When interstitial N in Sc2Se3 (space group Fddd) is calculated with the study of a defect in DD-RSH-CAM (with r2SCAN's lattice and size correction), the donor level below the CBM (DD-RSH-CAM) is 1.55 eV, the EA − E_VBM of the defect (DD-RSH-CAM) is 0.44 eV and the depth of the deepest CTL from the closest band edge (DD-RSH-CAM functional) is 0.44 eV.

When a bromine interstitial defect (Br_{i}) in HgZn2Te3 (space group Cc, monoclinic) is calculated with the study of a defect in DD-RSH-CAM (with r2SCAN+rVV10's lattice and size correction), the donor level below the CBM (DD-RSH-CAM) is 0.76 eV, the EA − E_VBM of the defect (DD-RSH-CAM) is 1.17 eV and the depth of the deepest CTL from the closest band edge (DD-RSH-CAM functional) is 0.76 eV.